DFT results

Formula; Symmetry; Functional; Result
Cr2CdS4 thiospinel; -; DFT-PBEsol; "volume of the unit cell 1047 Å³; number of formula units Z 8; volume per atom 18.69 Å³"
In3B2As5; No. 44; DFT-HSE06; "volume of the unit cell (Z = 2) 430.5 Å³; volume per atom 21.52 Å³"
Ge5SSeTe3; Cm; DFT (LDA); volume of the unit cell (20 atoms) 473.8 Å³
AlB2-type WB2; -; BLYP; volume of the unit cell (Z = 1) 27.58 Å³
Nb2TaC3; No. 164; AM05; "volume of the unit cell (Z = 1) 66.31 Å³; volume per atom 11.05 Å³"
AuTlS; No. 12; DFT-r2SCAN; volume of the unit cell (24 atoms) 668.4 Å³
Au4CdMg3Ba3; No. 8; DFT-PBEsol; volume of the unit cell (22 atoms) 577.1 Å³
Ba4AsCl5; No. 71; r2SCAN+D3(BJ)-ATM; volume of the unit cell (20 atoms) 721.4 Å³
Cd3Pd5; No. 139; r2SCAN+rVV10; "volume of the unit cell 258.1 Å³; number of formula units Z 2"
Rh17Nb4Te4; No. 21; DFT-r2SCAN; volume of the unit cell (Z = 2) 867.0 Å³
PbI2; No. 227; r2SCAN+rVV10; volume of the unit cell (48 atoms) 2063 Å³
WTaLiO6; No. 146; DFT-r2SCAN; volume of the unit cell (hexagonal axes, 27 atoms) 340.7 Å³
FeVNb; No. 74; DFT-HSE06; "volume of the unit cell 162.6 Å³; number of atoms in the cell 12"
ReSn4; I4/mmm; DFT-PBEsol; "volume of the unit cell 245.6 Å³; number of formula units Z 2; volume per atom 24.56 Å³"
Ni3Pt3Fe2; No. 115; DFT-PBE; "volume of the unit cell 105.4 Å³; number of atoms in the cell 8; volume per atom 13.17 Å³"
Ni2Ag2O3; No. 19; PBE+U; "volume of the unit cell 392.8 Å³; number of atoms in the cell 28; volume per atom 14.03 Å³"
Co3Zn2C; P4332; DFT-PBE; "volume of the unit cell (24 atoms) 249.6 Å³; volume per atom 10.40 Å³"
Ti2ZrSiO8; No. 65; DFT-PBEsol; "volume of the unit cell 246.2 Å³; number of atoms in the cell 24; volume per atom 10.26 Å³"
3R-MoSe2; No. 160; PET-MAD-S 1.6+D3(BJ) (machine-learned potential); volume of the unit cell (hexagonal axes, 9 atoms) 185.2 Å³
SrLi2Br4; No. 12; PET-OMAD-S (machine-learned potential); "volume of the unit cell 417.2 Å³; number of atoms in the cell 14"
Pt4BaB4; No. 87; DFT-r2SCAN; "volume of the unit cell 255.4 Å³; number of atoms in the cell 18"
InP; -; MS2; volume of the unit cell (8 atoms) 205.8 Å³
β-CrHgO4; -; DFT-r2SCAN; volume of the unit cell (24 atoms) 359.8 Å³
MgPdAu2; P4/mmm; DFT-r2SCAN; "volume of the unit cell 65.44 Å³; number of atoms in the cell 4"
CuAg3S2; No. 141; r2SCAN+D3; "volume of the unit cell (Z = 8) 840.5 Å³; volume per atom 17.51 Å³"
Sn5C; No. 156; r2SCAN+rVV10; "volume of the unit cell 170.1 Å³; number of atoms in the cell 6"
GdPtAg; Pnma; DFT-r2SCAN; "volume of the unit cell 251.2 Å³; number of atoms in the cell 12; volume per atom 20.93 Å³"
NiAg; R-3m; EAM (force field); "volume of the unit cell (hexagonal axes, Z = 3) 87.31 Å³; volume per atom 14.55 Å³"
V2HfCN2; P3m1; PET-OMAD-S (machine-learned potential); "volume of the unit cell 57.65 Å³; number of formula units Z 1"
Zn4Mg2Se5Te; No. 143; r2SCAN+SOC; "volume of the unit cell 298.6 Å³; number of atoms in the cell 12"
Nb4SnGe5; No. 160; PET-MAD-S 1.6 (machine-learned potential); "volume of the unit cell (hexagonal axes) 583.2 Å³; number of formula units Z 3"
Cd2SeTe; No. 164; DFT-PBE; "volume of the unit cell 315.1 Å³; number of formula units Z 3"